Compound  Symmetry  Method  Result
Al3P2As  P-3m1  r2SCAN meta-GGA  volume of the conventional unit cell 100.4 Å³; number of formula units Z 1
ZnFeTe<sub>2</sub>  P-3m1, trigonal  DFT (PBE)  volume of the conventional unit cell 83.68 Å³; number of formula units Z 1; volume per atom 20.92 Å³